{"compound": "MnCoRuAl", "space_group": "F-43m", "method": "DFT (r2SCAN)", "permittivity at 633 nm (ε1)": 15, "permittivity at 633 nm (ε2)": 26}
{"compound": "BaPtZnIn2", "space_group": "P4/nmm", "method": "DFT (r2SCAN)", "permittivity at 633 nm (ε1)": -11, "permittivity at 633 nm (ε2)": 17}